Calculated properties

formula & symmetry & case & functional & remark & result \\
\hline
Sr4GeSiB4O14 & P1 & - & r²SCAN & - & shear modulus 59 GPa; Young's modulus 150 GPa \\
Pd$_{3}$Sn(100) (Pm-3m) grown on gallium antimonide (100) (F-43m) & - & - & r2SCAN+rVV10 & - & shortest nearest-neighbour distance across the interface 2.42 Å \\
In$_{2}$PtNi$_{3}$Y$_{2}$ & #156 & - & r²SCAN & - & V/N 18.3 Å^3/atom \\
Ga$_{2}$Rh$_{3}$Nb & #123 & - & r²SCAN & - & NN Rh–Ga separation 2.56 Å; NN Nb–Rh separation 2.81 Å \\
CaSr$_{2}$P$_{2}$ & #36 & - & r2SCAN+rVV10 and r2SCAN & - & highest longitudinal piezoelectric constant e 0.31 C/m2; piezoelectric coefficient d$_{33}$ maximized over crystal orientation 5.2 pC/N; max. piezo charge constant d (shear mode) 8.8 pC/N; magnitude of the hydrostatic piezoelectric strain constant 1.5 pC/N; effective g$_{33}$ along the optimum direction 39.2 mV m/N; max. thickness-mode k² 0.9 % \\
LaKO$_{2}$ & #166 & - & GW (G0W0 from r2SCAN) & - & calculated VBM–CBM gap 5.87 eV \\
WYN$_{3}$ & #63 & - & r2SCAN shifted to the HSE06 gap & - & n$_{∞}$ 2.70; clamped-ion dielectric permittivity ε(∞) 7.30; real refractive index (589 nm) 2.89; long-wavelength birefringence 0.213; 589 nm birefringence 0.294; threshold energy for direct absorption of 1 per micrometer 2.74 eV \\
CaIn$_{2}$P$_{2}$(0001) (P6$_{3}$/mmc)/SrIn$_{2}$P$_{2}$(0001) (P6$_{3}$/mmc) heterostructure, lattice match 2 & - & - & r2SCAN+rVV10 with HSE06 band edges & - & hole barrier from CaIn$_{2}$P$_{2}$ into SrIn$_{2}$P$_{2}$ 0.0425 eV; electron barrier from SrIn$_{2}$P$_{2}$ into CaIn$_{2}$P$_{2}$ 0.181 eV \\
Hg$_{3}$LaSi & #42 & - & HSE & - & DOS near E$_{F}$ (about ±0.4 eV) 0.252 states/eV per atom \\
V4MnIr5 & P4/mmm & Ta substituting for V (site 2 of 2), 25% Ta & PBEsol+DMFT & - & largest screened d-shell local moment in the paramagnetic phase 3.111 Bohr magnetons; largest equal-time local magnetic moment of any d shell 3.380 Bohr magnetons \\
copper diphosphide (CuP$_{2}$) & #14 & - & r2SCAN+rVV10 & - & cohesive energy 3.91 eV per atom \\
C8H7O9Tb & P-1 & - & r2SCAN+rVV10 & without LO-TO splitting & top zone-centre optical mode 3514 cm^-1 \\
EuPb$_{3}$I$_{8}$ & #166 & - & r2SCAN+rVV10 & - & spin splitting between the valence band edges 2.22 eV; opposite-spin conduction band edge above the CBM 0.00 eV \\
zirconium silicon telluride (ZrSiTe) & #129 & - & r2SCAN+rVV10 & - & Fermi-level DOS including spin-orbit effects 0.21 per eV per atom \\
iron gate electrode on silica & - & - & r2SCAN with HSE06 band edges & a learned potential made the glass; doubtful & p-type SBH 5.069 eV \\
TeSe$_{4}$ & #9 & - & r2SCAN and r2SCAN+rVV10 & - & clamped-ion dielectric permittivity ε(∞) 10.9; ionic contribution to the dielectric constant 5.65; refractive index 3.29; n$_{max}$ − n$_{min}$ 1.087; sub-gap reflectivity R 0.286; electronic polarizability 29.4 Å³ per formula unit \\